Calculated properties

formula; symmetry; method; spin magnetic moment μS on the vanadium atom [μB]
MgCu2-type V₂Zr; -; r²SCAN+rVV10; 1.12
D022 Al₃V; -; DFT-HSE06; 0.00
Au₂V; Cmcm, no. 63; r²SCAN+D3; 2.17